With r2SCAN meta-GGA, we obtain for Nb2 Ti1 V1 (P4/mmm) an E_f of 0.05 eV/atom. With r2SCAN meta-GGA, we obtain for CePt4P2 (Pnma) a maximum spin moment within an atomic sphere of 0.87 Bohr magnetons and an energy difference E_non-AM − EAM between the most stable non-altermagnetic and altermagnetic orders of -0.3 meV per magnetic atom.